{"formula": "ZrO2", "sg": "Pca2_1, orthorhombic", "case": "holes in the valence band", "xc": "r2SCAN + spin-orbit coupling", "highest power factor over relaxation time (300 K) [×10¹⁰ W/(m K² s)]": 12, "highest power factor over relaxation time (600 K) [×10¹⁰ W/(m K² s)]": 32, "highest power factor over relaxation time (900 K) [×10¹⁰ W/(m K² s)]": 44}
{"formula": "MgPuCl6", "sg": "C2/m, monoclinic", "xc": "r2SCAN+rVV10", "site moments (Pu) [μB]": 3.85}
{"formula": "La4Co2Cd3", "sg": "P2/m, monoclinic", "xc": "r²SCAN", "resistivity times mean free path along worst axis [×10⁻¹⁶ Ω m²]": 40.5}
{"formula": "Cu2InMnSe4", "sg": "I-42m, tetragonal", "xc": "GGA-PBEsol", "energy of formation [eV/atom]": -0.3}
{"formula": "amorphous Zr45Hf34Y21 oxynitride with 8% N", "xc": "r2SCAN+rVV10", "remark": "a learned potential made the glass", "Cahill-Pohl minimum thermal conductivity at 300 K [W/(m K)]": 0.97, "Cahill-Pohl minimum thermal conductivity at high temperature [W/(m K)]": 1.1, "longitudinal speed of sound [km/s]": 5.39, "transverse speed of sound [km/s]": 2.72}
{"formula": "Ba2CdSnO5", "sg": "Ima2, orthorhombic", "xc": "r²SCAN", "volume [Å³/atom]": 17}
{"formula": "Pd2AuZn", "case": "film, in (110) orientation,, roughly 9 angstroms thick", "xc": "HSE", "density of states within about 0.2 eV of the Fermi level [states/eV per atom]": 0.185}
{"formula": "Li2CuO2", "sg": "Immm, orthorhombic", "xc": "r2SCAN shifted to the HSE06 gap", "refractive index at long wavelengths": 1.86, "electronic permittivity": 3.46, "refractive index at 589 nm": 1.91, "birefringence at long wavelengths": 0.224, "birefringence at 589 nm": 0.260, "Abbe number": 22}
{"formula": "ordered Ba0.5Sr0.5Si2", "sg": "Pnma, orthorhombic", "xc": "r²SCAN", "electron mass (along b) [m_e]": 0.41, "electron mass (along a) [m_e]": 0.53, "electron mass (along c) [m_e]": 1.0}
{"formula": "AgCuCdCl4", "sg": "Imma, orthorhombic", "xc": "r²SCAN", "energy above hull [meV/atom]": 58, "cohesive energy [eV/atom]": 2.75, "density [g/cm³]": 4.43}
{"formula": "Y6SnTe3Se2", "sg": "C2/m, monoclinic", "xc": "r2SCAN+rVV10", "mean Bader basin volume (Y) [Å³]": 16.9, "mean Bader basin volume (Sn) [Å³]": 40.5, "mean Bader basin volume (Te) [Å³]": 40.5, "mean Bader basin volume (Se) [Å³]": 32.7}
{"formula": "(210)-oriented VCoGe surface", "sg": "Pnma, orthorhombic", "case": "Ge-terminated, with V beneath", "xc": "r²SCAN", "outer atoms move out from slab middle (Ge) [Å]": 0.12}